Simulation summary

tetragonal Al2AsP [No. 122]; ensemble Monte Carlo (on r²SCAN's valleys corrected by HSE06); electron drift velocity vd at E = 100 kV/cm 1.43 10⁷ cm/s